DFT results

ordered AgIn₀.₅Ga₀.₅S₂ [C2/m] by DFT (PBEsol) (remark: doubtful) => hole conductivity effective mass (directional harmonic mean) 0.629 m₀
CuMn₂InTe₄ [I4̄2m] by r2SCAN meta-GGA => hole conductivity effective mass (directional harmonic mean) 0.536 m₀, maximum atom-resolved spin moment 4.435 μ_B
BaGa2Te4 [Cccm] by DFT (PBEsol) => hole conductivity effective mass (directional harmonic mean) 0.281 m₀
Lu₂H₂ClI₃ [P3m1] by HSE06+D3 => hole conductivity effective mass (directional harmonic mean) 1.017 m₀
Cs3KH4S4 [R3m] by r2SCAN meta-GGA => hole conductivity effective mass (directional harmonic mean) 1.179 m₀, highest Γ-point phonon frequency of the simulation cell 2664 cm^-1, alloy formation enthalpy from the R3m parent compounds KHS and CsHS 17.42 meV atom⁻¹
C6H6S6 [P21/c] by r2SCAN+D4 => hole conductivity effective mass (directional harmonic mean) 3.370 m₀
K₂NaVO₈ [I4̄2m] by r2SCAN meta-GGA => hole conductivity effective mass (directional harmonic mean) 3.581 m₀, highest Γ-point phonon frequency of the simulation cell 958.2 cm^-1
sodium bismuth titanate [C2/m] by r2SCAN meta-GGA (remark: doubtful) => hole conductivity effective mass (directional harmonic mean) 1.577 m₀
tetragonal SrHfO3 [I4/mcm], +0.75% uniaxial strain along [110] by SCAN+rVV10 (remark: doubtful) => hole conductivity effective mass (directional harmonic mean) 2.169 m₀
HgGeCl₆ [R3̄] by r2SCAN meta-GGA => hole conductivity effective mass (directional harmonic mean) 1.487 m₀
BaSbH [P1], (010)-plane biaxial strain: -1.5% by r2SCAN meta-GGA (remark: doubtful) => hole conductivity effective mass (directional harmonic mean) 0.464 m₀
BiGaO3 [Cm] by AM05 => hole conductivity effective mass (directional harmonic mean) 0.918 m₀